Simulation summary

H_C in monoclinic B4C in Cm (position 2a, x/a = 0.57, y/b = 0, z/c = 0.92) was studied in HSE06, where its transition level above valence band (+1/0) equals 0.42 eV, its transition level below conduction band (+1/0) equals 3.37 eV, its transition level above valence band (0/-1) equals 1.00 eV and its transition level below conduction band (0/-1) equals 2.79 eV.

Within r2SCAN, the Al_Zr-Sr_Zr complex in monoclinic ZrO2 (remark: the host may rearrange around Al_Zr–Sr_Zr(0); the host may rearrange around Al_Zr–Sr_Zr(-1)) is found to have a transition level above valence band (0/-1) of 0.07 eV.

F_O in double perovskite InBa2SbO6 was studied in HSE06, where its transition level above valence band (+1/0) equals 2.62 eV and its transition level below conduction band (+1/0) equals 0.00 eV.

Within r2SCAN with HSE06 band edges, V_Na in triclinic NaPO3 in P-1 (2i position, fractional coordinates 0.06, 0.25, 0.28) (remark: further charges may be stable) is found to have a transition level above valence band (0/-1) of 2.24 eV and a transition level below conduction band (0/-1) of 4.96 eV.